Within r²SCAN, tetragonal AlAg2Y3 in P4/mmm is found to have a unit cell volume of 142.4 Å³, a number of atoms in the cell of 6 and a volume per atom of 23.74 Å³.

Within MACE-MPA-0+D3(BJ) (machine-learned potential), ZnSiO3 ilmenite is found to have a cell volume V (hexagonal axes, 30 atoms) of 273.3 Å³.

Within WC, anatase-type SnO2 is found to have a unit cell volume of 164.1 Å³ and a number of formula units Z of 4.

tetragonal CuTiZr2 in P4/mmm was studied in HISS, where its unit cell volume equals 75.72 Å³, its number of atoms in the cell equals 4 and its volume per atom equals 18.93 Å³.

CaHF in Pmc21 was studied in HSE06, where its unit cell volume (Z = 4) equals 147.9 Å³.

Within r2SCAN+U, KLiMn2Si4O12 in C2/m is found to have a cell volume V of 472.4 Å³, a number of formula units Z of 2 and a volume per atom of 11.81 Å³.

Within PBEsol, trigonal Nb2Ta3TiC6 in P3m1 is found to have a cell volume of 129.7 Å³ and a number of formula units Z of 1.

Within MACE-MPA-0 (machine-learned potential), infinite-layer CuSrO2 is found to have a cell volume of 54.36 Å³ and a number of formula units Z of 1.

monoclinic SbAsOS2 in P2_1/c was studied in r²SCAN, where its cell volume equals 424.2 Å³ and its number of formula units Z equals 4.

Al4PAsSb2 in P3m1 was studied in HSE06, where its cell volume (8 atoms) equals 202.8 Å³ and its volume per atom equals 25.36 Å³.

monoclinic PmLaO3 in Cm was studied in r²SCAN, where its volume of the conventional unit cell (Z = 6) equals 480.6 Å³.

Within r²SCAN, hexagonal Hg3Ni2Zr in P6/mmm is found to have a unit cell volume (Z = 1) of 111.3 Å³.

orthorhombic VNbN2 in Pmc2_1 was studied in AM05, where its unit cell volume equals 76.91 Å³ and its number of formula units Z equals 2.

Within PBEsol, monoclinic Mo3TiN4 in P2/m is found to have a volume of the unit cell (8 atoms) of 77.28 Å³.

Co2NiCu3As3 in P4/nmm was studied in r2SCAN+rVV10, where its unit cell volume (Z = 2) equals 232.6 Å³ and its volume per atom equals 12.92 Å³.

Within r²SCAN, orthorhombic K3EuGe3O10H2 in Pnma is found to have a unit-cell volume of 1144 Å³, a number of formula units Z of 4 and a volume per atom of 15.05 Å³.